First-principles data

| crystal | symmetry | system | theory | remark | result |
|---|---|---|---|---|---|
| Ag₃AsS₄ | Pmn2₁, orthorhombic | substitutional erbium on the silver site, under growth conditions most conducive to the defect, on the 2a site at (0, 0.15, 0) | r²SCAN with HSE06 band edges | further charges may be stable | formation energy with Fermi level at valence band top (charge +2) 0.30 eV; formation energy with Fermi level at valence band top (charge +1) 1.37 eV; formation energy with Fermi level at valence band top (charge 0) 2.19 eV |
| Cs2NbF7 | C2/c | - | DFT (r2SCAN) | - | field gradient Vzz (Cs) 6.86 ×10²¹ V/m²; field gradient's asymmetry (Cs) 0.68; quadrupole coupling size (Cs) 0.569 MHz; highest NQR line (Cs) 0.116 MHz; field gradient Vzz (Nb) -7.72 ×10²¹ V/m²; field gradient's asymmetry (Nb) 0.90 |
| monoclinic Zn₃Ni₂Y₄ | P2/m, no. 10 | - | DFT (r2SCAN) | - | volume 21 Å³ per atom |
| Nb2S | P4/nmm | - | GAM | - | density of states within about 0.4 eV of the Fermi level 0.585 states/eV per atom |
| trigonal TiPdTeO₆ | P-31c, no. 163 | at T = 600 K | DFT (r2SCAN) | - | median free path (heat carriers) 23 nm; median speed (heat carriers) 2.9 km/s; median lifetime (heat carriers) 7.2 ps |
| monoclinic ZnFeP₂O₈ | P2₁/m, no. 11 | at T = 300 K | r²SCAN+U | metallic, and in good metals electrons carry most of the heat; the lattice part leaves out scattering by electrons, so may be too high | lattice thermal conductivity 3.0 W/(m K); isotopically pure lattice thermal conductivity 3.0 W/(m K); lattice thermal conductivity in 100 nm grains 2.2 W/(m K); lattice thermal diffusivity 1.2 mm²/s; isochoric heat capacity 2.48 MJ/(m³ K); heat capacity weighted anharmonic linewidth percent of frequency 2.8 |
| tetragonal lead(IV) fluoride(001) surface | I4/mmm, no. 139 | F termination above PbF₂, from the bulk band edges | hybrid DFT (HSE06) | - | surface electron affinity 8.4 eV |
| Pt5Zn2Ga | Pbam | - | DFT (r2SCAN) | - | interband ε2 (0.5 eV) 63; interband ε2 (0.75 eV) 44; interband ε2 (1 eV) 39; interband ε2 (1.25 eV) 38; interband ε2 (1.5 eV) 49; interband ε2 (2 eV) 27 |
| half-Heusler NiTbSb | - | - | DFT (r2SCAN) | - | highest polar longitudinal frequency 186 cm-1 |
| monoclinic VBiO₃F | P2₁/c, no. 14 | - | r²SCAN+U | - | elastic constant (C44) 43.5 GPa; elastic constant (C55) 33.0 GPa; elastic constant (C66) 44.3 GPa; elastic constant (C15) 1.4 GPa; elastic constant (C25) 6.9 GPa; elastic constant (C35) -13.7 GPa |
| orthorhombic NH₄HF₂ | Pmna, no. 53 | - | r²SCAN+rVV10 | - | distance to the next valence band 0.00 eV |
| irarsite (IrAsS) | P2₁3, no. 198 | - | DFT (r2SCAN) | - | electronic permittivity by r2SCAN 13.76 |
| rhombohedral LuHCl | R-3m, no. 166 | - | DFT (r2SCAN) | - | electron phonon coupling lambda 0.20; three lowest branches share of lambda 23 %; superconducting temperature 0.00 K; superconducting temperature anisotropic 0.00 K; Sommerfeld coefficient with phonon enhancement 1.6 mJ/(K² mol of formula units); states of both spins at Fermi level 0.19 per eV per atom |
| orthorhombic Ga₆IrCo₅ | Cmmm, no. 65 | - | r²SCAN+SOC | - | orbital moments (spins along b, Ir) 0.005 μB; orbital moments (spins along a, Ir) 0.002 μB |
| BaSrSc2Te6 | Cm | - | DFT (LDA) | doubtful: it includes the strain energy of another functional's geometry | energy of mixing from BaScTe3 and SrScTe3 in the C2/m structure 4.072 meV/atom |
| In4B2As3Sb3 | P3m1 | - | DFT (r2SCAN) | without LO-TO splitting | top optical phonon 618 cm⁻¹ |
| rhombohedral disilicon hexabromide | R-3, no. 148 | under 1 GPa | rVV10 | - | lowest optical phonon at the zone centre (negative if imaginary) 35.01 cm⁻¹ |
| rhombohedral Mn₂Mg₂S₃Se | R3m, no. 160 | - | hybrid DFT (HSE06) | not the ground state | density 2.939 g/cm³; mean distance to the nearest neighbour 2.458 Å; lattice constant a 4.056 Å; lattice constant c 39.69 Å; mean distance from the Mn site to its 4 nearest neighbours 2.488 Å |
| monoclinic C₈H₂Cl₅N | P2₁/m, no. 11 | - | r²SCAN+rVV10 | - | energy above hull 194 meV/atom; cohesive energy 4.91 eV/atom; density 1.93 g/cm³ |
| cubic GaZnPtIr | F-43m, no. 216 | - | DFT (r2SCAN) | - | electrons per atom (filled shells, Ga 4s) 1.2; band centre from the Fermi level (filled shells, Ga 4s) -8.54 eV; electrons per atom (filled shells, Ga 4p) 2.5; band centre from the Fermi level (filled shells, Ga 4p) -5.31 eV |
| hexagonal SnTi₆Sb₂(10-10) surface | P-62m, no. 189 | 12.4 Å thick layer | hybrid DFT (HSE06) | doubtful: it includes the strain energy of another functional's geometry | surface energy 1.7 J/m² |
| triclinic TaIn₂Br₈ | P-1, no. 2 | - | r²SCAN+rVV10 | - | hole mass (along [011]) 0.38 m_e; hole mass (at 11° from the normal to the bc plane) 11 m_e |
| rhombohedral MgCa₄Te₅ | R-3m, no. 166 | at T = 300 K | r²SCAN+rVV10 | - | lattice thermal conductivity (a) 3.6 W/(m K); lattice thermal conductivity (b) 3.6 W/(m K); lattice thermal conductivity (c) 4.3 W/(m K) |
| orthorhombic CoSr₂RbO₄ | Cmcm, no. 63 | - | r²SCAN+U shifted to the HSE06 gap | - | refractive index at 589 nm (along a) 1.87; refractive index at 589 nm (along b) 1.82; refractive index at 589 nm (along c) 1.96 |
| rhombohedral scandium(I) chloride | R-3m, no. 166 | - | DFT (r2SCAN) | - | volume 24 Å³ per atom |
| orthorhombic AgYBaSe₃ | Cmcm, no. 63 | point defect V_Y | r²SCAN+rVV10 with HSE06 band edges | - | transition level above valence band (-2/-3) 0.97 eV; transition level below conduction band (-2/-3) 1.10 eV |
| rhombohedral MnBO₃ | R-3, no. 148 | - | hybrid DFT (HSE06) | - | sizes of the largest moments within atomic spheres (Mn) 4.24 μB |
| monoclinic PaCo₂Tl₃O₆ | C2/m, no. 12 | - | r²SCAN+U | - | energy above hull 124 meV/atom; density 9.75 g/cm³; formation energy with spin-orbit coupling -1.705 eV/atom |
| monoclinic Ba₃Ge₂N₂ | P2₁/m, no. 11 | conduction electrons | r²SCAN+SOC | The undoped crystal's own electrons and holes change the coefficient by 10 μV/K or more up to 10²¹ per cm³ at 300 K, up to 10²¹ at 600 K and up to 10²¹ at 900 K, and the second set's often at heavier doping and lower temperature too. Those values hang on the overlap, and on giving electrons and holes the same relaxation time. r2SCAN can close a real gap. HSE06 gives these bands no gap | Seebeck coefficient at 600 K (doping 1e+18 per cm³) -14 μV/K; Seebeck coefficient at 600 K (doping 1e+19 per cm³) -14 μV/K; Seebeck coefficient at 600 K (doping 1e+20 per cm³) -13 μV/K; Seebeck coefficient at 600 K (doping 1e+21 per cm³) -8 μV/K |
| tetragonal InPd₂Zr₂As | I-42d, no. 122 | - | mBEEF | - | volume 20 Å³ per atom |
| hexagonal GaZnDy | P6₃/mmc, no. 194 | - | DFT (r2SCAN) | - | shear modulus 63 GPa; Young's modulus 151 GPa |
| TaGa | Cmcm | - | DFT (r2SCAN) | - | density 12.87 g/cm³; energy above competing phases 52 meV/atom; cohesive energy 5.67 eV/atom; states at Fermi level 0.21 per eV per atom |